learned potential, on a structure that it relaxed and DFT didn't predicts that the (01-12) facet of keithconnite (Pd20Te7) (slab: large) has an adsorption energy of S by a learned potential, on a structure that it relaxed and DFT didn't of -1.57 eV.